{"formula": "cubic KAg₃ZrS₄", "sg": "P4̄3m, No. 215", "xc": "r2SCAN+rVV10", "average Bader charge of K [e]": 0.84, "average Bader charge of Ag [e]": 0.35, "average Bader charge of Zr [e]": 1.98, "average Bader charge of S [e]": -0.97}
{"formula": "monoclinic Li₂PmTbTe₄", "sg": "P2/m, No. 10", "xc": "r2SCAN+rVV10", "average Bader charge of Li [e]": 0.91, "average Bader charge of Pm [e]": 1.75, "average Bader charge of Tb [e]": 1.77, "average Bader charge of Te [e]": -1.33}
{"formula": "monoclinic ordered KBa₀.₅Sr₀.₅Br₃", "sg": "P2₁/c, No. 14", "xc": "r2SCAN+rVV10", "average Bader charge of K [e]": 0.86, "average Bader charge of Ba [e]": 1.56, "average Bader charge of Sr [e]": 1.59, "average Bader charge of Br [e]": -0.81}
{"formula": "rock-salt MnTe", "sg": "Fm-3m", "xc": "r2SCAN+rVV10", "average Bader charge of Mn [e]": 1.02, "average Bader charge of Te [e]": -1.02}
{"formula": "orthorhombic tricobalt boride", "sg": "Cmcm, No. 63", "xc": "DFT-r2SCAN", "average Bader charge of Co [e]": 0.13, "average Bader charge of B [e]": -0.39}
{"formula": "monoclinic SrPt₂InSb", "sg": "P2₁/m, No. 11", "xc": "DFT-r2SCAN", "average Bader charge of Sr [e]": 1.45, "average Bader charge of Pt [e]": -1.15, "average Bader charge of In [e]": 0.47, "average Bader charge of Sb [e]": 0.38}
{"formula": "tetragonal TiGa₂Al", "sg": "I4̄m2, No. 119", "xc": "DFT-r2SCAN", "average Bader charge of Ti [e]": 1.13, "average Bader charge of Ga [e]": -0.89, "average Bader charge of Al [e]": 0.66}
{"formula": "CaLa3Se4", "sg": "Pm-3m", "xc": "r2SCAN+rVV10", "average Bader charge of Ca [e]": 1.45, "average Bader charge of La [e]": 1.56, "average Bader charge of Se [e]": -1.53}
{"formula": "Ce7Ni3", "sg": "P63mc", "xc": "DFT-r2SCAN", "average Bader charge of Ce [e]": 0.63, "average Bader charge of Ni [e]": -1.46}
{"formula": "tetragonal YCu₂Ge₂", "sg": "P4/nmm, No. 129", "xc": "DFT-r2SCAN", "average Bader charge of Y [e]": 1.74, "average Bader charge of Cu [e]": -0.33, "average Bader charge of Ge [e]": -0.54}
{"formula": "Tl2CeBr6", "sg": "R-3", "xc": "r2SCAN+rVV10", "average Bader charge of Tl [e]": 0.73, "average Bader charge of Ce [e]": 2.03, "average Bader charge of Br [e]": -0.58}
{"formula": "orthorhombic YCu₂In₅", "sg": "Immm, No. 71", "xc": "DFT-r2SCAN", "average Bader charge of Y [e]": 1.65, "average Bader charge of Cu [e]": -0.59, "average Bader charge of In [e]": -0.10}
{"formula": "triclinic C₁₂H₁₂Cu₃N₈", "sg": "P1̄, No. 2", "xc": "r2SCAN+rVV10", "average Bader charge of Cu [e]": 0.75, "average Bader charge of C [e]": 0.60, "average Bader charge of N [e]": -1.32, "average Bader charge of H [e]": 0.09}
{"formula": "hexagonal MgTi₄SnC₂", "sg": "P6̄m2, No. 187", "xc": "DFT-r2SCAN", "average Bader charge of Mg [e]": 1.01, "average Bader charge of Ti [e]": 1.05, "average Bader charge of Sn [e]": -0.87}
{"formula": "triclinic Ba₄UPu₃O₁₂", "sg": "P1̄, No. 2", "xc": "r2SCAN+U", "average Bader charge of Ba [e]": 1.58, "average Bader charge of U [e]": 2.76, "average Bader charge of Pu [e]": 2.28, "average Bader charge of O [e]": -1.33}
{"formula": "monoclinic C₆H₄Br₂S₃", "sg": "P2₁/c, No. 14", "xc": "r2SCAN+rVV10", "average Bader charge of C [e]": -0.15, "average Bader charge of H [e]": 0.07, "average Bader charge of S [e]": 0.22, "average Bader charge of Br [e]": -0.01}
{"formula": "monoclinic BiHgI", "sg": "C2/m, No. 12", "xc": "r2SCAN+rVV10", "average Bader charge of Bi [e]": 0.28, "average Bader charge of Hg [e]": 0.12, "average Bader charge of I [e]": -0.40}
{"formula": "monoclinic RbNa₂Te₄", "sg": "C2/c, No. 15", "xc": "r2SCAN+rVV10", "average Bader charge of Rb [e]": 0.80, "average Bader charge of Na [e]": 0.84, "average Bader charge of Te [e]": -0.62}
{"formula": "tetragonal CaAgZnGa₂", "sg": "I4̄m2, No. 119", "xc": "DFT-r2SCAN", "average Bader charge of Ca [e]": 1.41, "average Bader charge of Ag [e]": -0.57, "average Bader charge of Zn [e]": -0.11, "average Bader charge of Ga [e]": -0.37}
{"formula": "hexagonal Ag₈Cr₃O₁₂I₂", "sg": "P6₃/m, No. 176", "xc": "DFT-r2SCAN", "average Bader charge of Ag [e]": 0.67, "average Bader charge of Cr [e]": 2.15, "average Bader charge of I [e]": -0.24, "average Bader charge of O [e]": -0.94}
{"formula": "In4As3P", "sg": "Pmm2", "xc": "r2SCAN+rVV10", "average Bader charge of In [e]": 0.87, "average Bader charge of As [e]": -0.84, "average Bader charge of P [e]": -0.95}
{"formula": "Fe3Co", "sg": "P4/mmm", "xc": "DFT-r2SCAN", "average Bader charge of Fe [e]": 0.09, "average Bader charge of Co [e]": -0.26}
{"formula": "tetragonal VFeCo", "sg": "I4mm, No. 107", "xc": "DFT-r2SCAN", "average Bader charge of V [e]": 0.91, "average Bader charge of Fe [e]": -0.30, "average Bader charge of Co [e]": -0.61}
{"formula": "orthorhombic Ag₅Ge", "sg": "Cmmm, No. 65", "xc": "DFT-r2SCAN", "average Bader charge of Ag [e]": 0.00, "average Bader charge of Ge [e]": 0.00}